We ran DFT (r2SCAN) on Ca2MgRh4Ge3 (P-4m2) and found that its plasma frequency is 3.87 eV, its rms Fermi velocity is 5.34 ×10⁵ m/s, its resistivity times mean free path is 18.1 ×10⁻¹⁶ Ω m², its lowest plasma frequency is 3.75 eV, its highest plasma frequency is 3.93 eV and its resistivity times mean free path along best axis is 17.0 ×10⁻¹⁶ Ω m². We ran DFT (r2SCAN) on orthorhombic TmPtAl (Pnma) and found that its plasma frequency is 3.78 eV, its rms Fermi velocity is 5.12 ×10⁵ m/s, its resistivity times mean free path is 19.3 ×10⁻¹⁶ Ω m², its lowest plasma frequency is 3.03 eV, its highest plasma frequency is 4.12 eV and its resistivity times mean free path along best axis is 16.4 ×10⁻¹⁶ Ω m². When trigonal HfZrC (P3m1) is calculated with DFT (r2SCAN), the plasma frequency is 3.64 eV, the rms Fermi velocity is 4.08 ×10⁵ m/s, the resistivity times mean free path is 15.8 ×10⁻¹⁶ Ω m², the lowest plasma frequency is 2.49 eV, the highest plasma frequency is 4.10 eV and the resistivity times mean free path along best axis is 12.8 ×10⁻¹⁶ Ω m². We ran DFT (r2SCAN) on Y2PtAg (P21/m) and found that its plasma frequency is 3.50 eV, its rms Fermi velocity is 4.30 ×10⁵ m/s, its resistivity times mean free path is 18.6 ×10⁻¹⁶ Ω m², its lowest plasma frequency is 2.90 eV, its highest plasma frequency is 3.97 eV and its resistivity times mean free path along best axis is 15.0 ×10⁻¹⁶ Ω m². When orthorhombic LaAgSn (Pnma) is calculated with DFT (r2SCAN), the plasma frequency is 1.57 eV, the rms Fermi velocity is 3.09 ×10⁵ m/s, the resistivity times mean free path is 66.9 ×10⁻¹⁶ Ω m², the lowest plasma frequency is 1.26 eV, the highest plasma frequency is 1.72 eV and the resistivity times mean free path along best axis is 56.6 ×10⁻¹⁶ Ω m². When tetragonal LaZn$_{2}$Al$_{6}$ (P4/mmm) is calculated with DFT (r2SCAN), the plasma frequency is 5.77 eV, the rms Fermi velocity is 6.56 ×10⁵ m/s, the resistivity times mean free path is 11.0 ×10⁻¹⁶ Ω m², the lowest plasma frequency is 4.19 eV, the highest plasma frequency is 6.41 eV and the resistivity times mean free path along best axis is 9.15 ×10⁻¹⁶ Ω m². When tetragonal Fe$_{2}$CrAl (P4/mmm) is calculated with DFT (r2SCAN), the plasma frequency is 3.33 eV, the rms Fermi velocity is 2.60 ×10⁵ m/s, the resistivity times mean free path is 11.9 ×10⁻¹⁶ Ω m², the lowest plasma frequency is 3.29 eV, the highest plasma frequency is 3.41 eV and the resistivity times mean free path along best axis is 10.6 ×10⁻¹⁶ Ω m². When As2Te5 (C2/m) is calculated with r2SCAN+rVV10, the plasma frequency is 0.74 eV, the rms Fermi velocity is 3.83 ×10⁵ m/s, the resistivity times mean free path is 373 ×10⁻¹⁶ Ω m², the lowest plasma frequency is 0.39 eV, the highest plasma frequency is 0.96 eV and the resistivity times mean free path along best axis is 240 ×10⁻¹⁶ Ω m².